DFT results

Calculations on Cs₃Nb₂AsSe₁₁ (Cc, no. 9) with rVV10 yield a lattice parameter a of 15.411 Å, a cell length b of 13.816 Å, a c lattice constant of 10.271 Å and a beta of 98.71 °.